At the r2SCAN meta-GGA level, BeZnSe₂ in P3m1 shows an electron DOS mass mde of 0.20 mₑ, an effective density of states for electrons at T = 300 K of 2.2e+18 cm⁻³, a gap to the next-higher conduction band of 0.68 eV, a hole effective mass of 0.89 mₑ, a valence band DOS mass of 1.5 mₑ and a Nv at 300 K of 4.6e+19 cm⁻³.
According to GGA-PBEsol, In₂TlHg₃Y₃Mg₃ in Imm2 (under +0.75% shear between [010] and [001]) has a D(E) averaged from about 0.4 eV below to about 0.4 eV above EF of 0.328 states/eV per atom, a strain energy of 0.101 meV per atom and a stress in shear of 0.195 GPa.
At the B3LYP level, Pb4MgSeTe4 in I4/mmm shows a photon energy at which the absorption coefficient reaches 10 μm⁻¹ of 2.130 eV, a reflectivity R(λ = 589 nm) of 48.71 %, a real refractive index (589 nm) of 5.594, an optical constant k at λ = 589 nm of 0.385, a real refractive index (193 nm) of 1.171 and an optical constant k at λ = 193 nm of 1.556.
At the r2SCAN+rVV10 level, a self-trapped electron in C6H4N4O3Zn in P21/c (remark: the carrier may be free) shows a polaron binding energy of 0.36 eV, an energy level below the conduction band minimum of 0.85 eV, a structural distortion energy ΔE_dist of 0.49 eV and a hopping barrier of 0.36 eV.
According to WC, PbPtBa in P2₁3 (remark: doubtful: it includes the strain energy of another functional's geometry) has a ΔEf of -0.62 eV per atom.
According to r2SCAN+rVV10, LiAgSr2Br6 in R3 has an electron effective mass of 0.38 mₑ.
At the r2SCAN meta-GGA level, Mg3Al in Pm-3m shows an EFG tensor eigenvalue Vzz for Mg of -0.01 ×10²¹ V/m² and an EFG tensor eigenvalue Vzz for Al of 0.00 ×10²¹ V/m².
At the HSE06 hybrid DFT level, Mg₂P₂Se₆ in C2/m shows an optical permittivity ε_opt of 5.77, a refractive index (RI) of 2.40, a Δn of 0.442, a reflectance R (hν < Eg) of 0.170 and an electronic polarizability volume of 35.3 Å³ per formula unit.
At the r2SCAN meta-GGA level, InCa₃Na₃P₄ in P6₃mc shows a K/G of 2.31, a speed of sound (longitudinal) of 4.94 km/s, a S-wave velocity VS of 2.59 km/s, a mean acoustic wave velocity of 2.90 km/s, a Debye temperature θD of 297 K and a κph,min of 0.67 W/m·K.
According to HISS, PtCo₂Fe (100) in I4̄m2 (3.6 Å slab) (remark: doubtful: the run may have ended in a false, metastable or unconverged electronic or spin state) has a work function of 4.44 eV.
At the r2SCAN meta-GGA level, Nb₂BAs in P6₃/mmc shows a ratio of absorption cross-section to particle volume for a small sphere suspended in water at wavelengths of 400 to 700 nm of 11 μm²/μm³ and a ratio of absorption cross-section to particle volume for a small sphere suspended in water at wavelengths of 700 to 1350 nm of 4.8 μm²/μm³.
According to r2SCAN+U, GaMnCsF₆ in Imma has a Neel temperature of 8.1 K, a T_ord (mean field) of 29 K, a Curie-Weiss temperature θCW of -29 K, an energy span of the magnon dispersion of 3.0 meV, a max. magnon speed of 1.7 km/s and a spin-wave velocity along the slowest direction of 0.35 km/s.
At the r2SCAN meta-GGA level, AlRh₅Ca₂Si₂ in P4/mbm shows a PDOS(EF) of calcium 3d orbitals per eV per atom of Ca of 0.11, a PDOS(EF) of rhodium 4d orbitals per eV per atom of Rh of 0.30, a PDOS(EF) of aluminum 3p orbitals per eV per atom of Al of 0.18 and a PDOS(EF) of silicon 3p orbitals per eV per atom of Si of 0.18.
At the r2SCAN shifted to the HSE06 gap level, MgSrBaF₆ in P3̄1c shows an ordinary refractive index at 589 nm of 1.43 and a refractive index for 589 nm light polarised parallel to the c-axis of 1.41.
At the GGA-PBEsol level, SnHgCu₂STe₂Se in Cm shows a ΔEf of -0.18 eV per atom.
At the r2SCAN meta-GGA level, Pd₃NiY₄ in Pmm2 shows an interband part of Im ε(ω) at a photon energy of 3 eV of 9.6 and an interband part of Im ε(ω) at a photon energy of 5 eV of 6.5.